First-principles data

CsI in Fm-3m
functional: PBE+D3
volume of the conventional unit cell: 493.2 Å³
number of atoms in the cell: 8

Tl3PaF8 in Pm-3m
functional: r2SCAN
volume of the conventional unit cell: 231.7 Å³
number of atoms in the cell: 12
volume per atom: 19.31 Å³